DFT results

Formula & Symmetry & Theory & Unit cell volume (hexagonal axes) [Å³] & Number of atoms in the cell \\
\hline
CsRb₂Ag₃Sb₂ & R3m, No. 160 & r2SCAN & 853.2 & 24 \\